| Formula | Symmetry | Functional | Remark | Result |
|---|---|---|---|---|
| Cs5As3O10 | P41212 | r²SCAN+rVV10 | - | unit cell volume 1472 Å³; number of atoms in the cell 72 |
| NdIrGe3 | I4mm | DFT-PBEsol | - | unit-cell volume 191.3 Å³; number of formula units Z 2 |
| CuHf3InIrPtSbSn | P3m1, No. 156 | DFT-r2SCAN | - | conventional cell volume 185.5 Å³; number of atoms in the cell 9 |
| O6SrW2 | C2/m, No. 12 | DFT-HSE06 | - | conventional cell volume (18 atoms) 251.8 Å³ |
| Al4Ca2O9Sr | R32, No. 155 | MACE-MPA-0+D3(BJ) (machine-learned potential) | - | volume of the unit cell (hexagonal axes, Z = 3) 508.8 Å³ |
| Ga2O3 | Cmc21 | DFT-PBEsol | - | unit cell volume (20 atoms) 287.9 Å³ |
| Ag3AuCd2O8 | P-1, No. 2 | DFT-HSE06 | - | unit cell volume 175.3 Å³; number of formula units Z 1; volume per atom 12.52 Å³ |
| CrCu2Pd | P4/mmm, No. 123 | DFT-r2SCAN | - | unit cell volume 53.04 Å³; number of atoms in the cell 4; volume per atom 13.26 Å³ |
| Ag2MgS4Si | I-42m, No. 121 | r²SCANh | - | unit cell volume 346.7 Å³; number of formula units Z 2 |
| Fe2Mn5Ni7 | P4/mmm, No. 123 | MEAM (force field) | - | unit cell volume (Z = 1) 163.7 Å³ |
| Pb3SSeTe | Cmcm, No. 63 | PET-MAD-S 1.6 (machine-learned potential) | - | unit cell volume 733.7 Å³; number of formula units Z 4 |
| GaLiSTe | R3m, No. 160 | DFT-PBEsol | - | unit cell volume (hexagonal axes) 295.2 Å³; number of formula units Z 3 |
| AgFrPaS3 | Cmcm, No. 63 | r²SCAN+rVV10 | - | cell volume V 681.4 Å³; number of formula units Z 4 |
| CsNaPdTe2 | Imm2, No. 44 | r²SCAN+rVV10 | - | unit cell volume 342.7 Å³; number of atoms in the cell 10; volume per atom 34.27 Å³ |
| zinc blende GaSb | F-43m, No. 216 | DFT (LDA) | - | unit-cell volume (Z = 4) 222.4 Å³; volume per atom 27.80 Å³ |
| Br3CsMn | P63/mmc, No. 194 | BEEF-vdW | not the ground state | volume of the conventional unit cell (10 atoms) 361.0 Å³ |